First-principles data

Bi3Sr4Ba2O2 (I4/mmm) was studied in r2SCAN+rVV10, where its resistivity–mean free path product along the worst axis equals 287 ×10⁻¹⁶ Ω m². MnMoSc2 (P4mm) was studied in r2SCAN, where its resistivity–mean free path product along the worst axis equals 42.7 ×10⁻¹⁶ Ω m² and its charge-current spin polarization Pj equals 18 %. Ga2Zn15Sc2 (R-3m) was studied in r2SCAN, where its resistivity–mean free path product along the worst axis equals 20.9 ×10⁻¹⁶ Ω m². InMg4Ba2Ge3 (P-4m2) was studied in r2SCAN, where its resistivity–mean free path product along the worst axis equals 195 ×10⁻¹⁶ Ω m². AuRhBaP (P4/nmm) was studied in r2SCAN, where its resistivity–mean free path product along the worst axis equals 52.3 ×10⁻¹⁶ Ω m². Within r2SCAN, ordered RhSn0.5Ge0.5 (P21/c) is found to have a resistivity–mean free path product along the worst axis of 31.6 ×10⁻¹⁶ Ω m². Within r2SCAN, Rh5Co3 (Cmmm) is found to have a resistivity–mean free path product along the worst axis of 8.18 ×10⁻¹⁶ Ω m² and a charge-current spin polarization Pj of 0.0 %. Within r2SCAN, BiSnIn14 (P4/mmm) is found to have a resistivity–mean free path product along the worst axis of 12.0 ×10⁻¹⁶ Ω m². Within r2SCAN, GaMnCr2N (Pmm2) is found to have a resistivity–mean free path product along the worst axis of 30.6 ×10⁻¹⁶ Ω m². Rh5NiTa2 (Pbam) was studied in r2SCAN, where its resistivity–mean free path product along the worst axis equals 13.5 ×10⁻¹⁶ Ω m² and its charge-current spin polarization Pj equals -4 %. Rh2Ta (C2/m) was studied in r2SCAN, where its resistivity–mean free path product along the worst axis equals 18.3 ×10⁻¹⁶ Ω m². Within r2SCAN, Pd9HfMg2 (P4/mmm) is found to have a resistivity–mean free path product along the worst axis of 14.0 ×10⁻¹⁶ Ω m².